Mg6IrIn2 (P-62m) by r2SCAN meta-GGA → distance to the convex hull 0.0 meV per atom, atomization energy per atom 2.71 eV atom⁻¹, density of states at the Fermi energy 0.30 per eV per atom, unrenormalised electronic heat capacity coefficient 6.48 mJ/(mol K²), crystallographic density D_x 5.07 g/cc, E_form (SOC) -0.236 eV atom⁻¹
AlB2-type tantalum diboride (TaB2) (P6/mmm) by r2SCAN meta-GGA → constant-pressure heat capacity at 300 K 51.3 J/(mol K), specific heat capacity at 300 K 0.253 J/g·K, electronic heat capacity 0.6 J/(mol K) [measured: heat capacity 48.12 J/(mol K) (298.15 K)]